First-principles data

K3PO4 (Pnma) by r²SCAN => electron density-of-states effective mass 0.56 m0, conduction band effective density of states N_c at 300 K 1.1e+19 per cm³, E_CB2 − E_CB1 0.80 eV, hole effective mass 13 m0, m*_DOS,h 11 m0, VB effective density of states at 300 K 9.7e+20 per cm³
Ni3PdO6 (R3) by r2SCAN+U => electron density-of-states effective mass 4.4 m0, conduction band effective density of states N_c at 300 K 2.3e+20 per cm³, gap to the next-higher conduction band in the same spin channel 0.22 eV, separation between the spin-up and spin-down conduction band minima 1.10 eV, hole effective mass 1.5 m0, m*_DOS,h 2.9 m0
Rb3ScSi2O7 (P63/mmc) by r²SCAN => electron density-of-states effective mass 0.64 m0, conduction band effective density of states N_c at 300 K 1.3e+19 per cm³, E_CB2 − E_CB1 0.38 eV, hole effective mass 2.2 m0, m*_DOS,h 3.8 m0, VB effective density of states at 300 K 1.9e+20 per cm³
Y4O4Te3 (Amm2) by r²SCAN => electron density-of-states effective mass 1.3 m0, conduction band effective density of states N_c at 300 K 3.8e+19 per cm³, E_CB2 − E_CB1 1.10 eV, hole effective mass 0.44 m0, m*_DOS,h 0.61 m0, VB effective density of states at 300 K 1.2e+19 per cm³
RbSnICl2 (P21/m) by r2SCAN+rVV10 => electron density-of-states effective mass 1.7 m0, conduction band effective density of states N_c at 300 K 5.7e+19 per cm³, E_CB2 − E_CB1 0.12 eV, hole effective mass 0.57 m0, m*_DOS,h 2.6 m0, VB effective density of states at 300 K 1.1e+20 per cm³
Ba4CaTi5O15 (P4/mmm) by r²SCAN => electron density-of-states effective mass 2.1 m0, conduction band effective density of states N_c at 300 K 7.8e+19 per cm³, E_CB2 − E_CB1 0.01 eV, hole effective mass 2.4 m0, m*_DOS,h 4.8 m0, VB effective density of states at 300 K 2.6e+20 per cm³
Cu2NiV3(PO4)6 (P1) by r2SCAN+U => electron density-of-states effective mass 4.4 m0, conduction band effective density of states N_c at 300 K 2.3e+20 per cm³, gap to the next-higher conduction band in the same spin channel 0.32 eV, separation between the spin-up and spin-down conduction band minima 1.62 eV, hole effective mass 50 m0, m*_DOS,h 12 m0
C8H12Cl4FeN6 (P-1) by r2SCAN+rVV10 => electron density-of-states effective mass 9.8 m0, conduction band effective density of states N_c at 300 K 7.8e+20 per cm³, gap to the next-higher conduction band in the same spin channel 0.15 eV, hole effective mass 14 m0, m*_DOS,h 9.9 m0, VB effective density of states at 300 K 7.8e+20 per cm³
InGa2PaCl8 (P2/m) by r2SCAN+rVV10 => electron density-of-states effective mass 25 m0, conduction band effective density of states N_c at 300 K 3.2e+21 per cm³, E_CB2 − E_CB1 0.18 eV, hole effective mass 6.0 m0, hole mass m_h along the layers 4.9 m0, m*_DOS,h 8.7 m0
La6IrO12 (R-3) by r²SCAN => electron density-of-states effective mass 16 m0, conduction band effective density of states N_c at 300 K 1.6e+21 per cm³, gap to the next-higher conduction band in the same spin channel 0.00 eV, hole effective mass 17 m0, m*_DOS,h 16 m0, VB effective density of states at 300 K 1.6e+21 per cm³
CsLuP2O7 (P21/c) by r²SCAN => electron density-of-states effective mass 0.49 m0, conduction band effective density of states N_c at 300 K 8.7e+18 per cm³, E_CB2 − E_CB1 1.06 eV, hole effective mass 16 m0, m*_DOS,h 9.9 m0, VB effective density of states at 300 K 7.9e+20 per cm³
LiAg(NO3)2 (C2/c) by r²SCAN => electron density-of-states effective mass 2.4 m0, conduction band effective density of states N_c at 300 K 9.3e+19 per cm³, E_CB2 − E_CB1 0.70 eV, hole effective mass 8.2 m0, m*_DOS,h 9.2 m0, VB effective density of states at 300 K 7e+20 per cm³